[r2SCAN+U] MoSbO4 (Cc): volume of the unit cell = 321.8 Å³, number of formula units Z = 4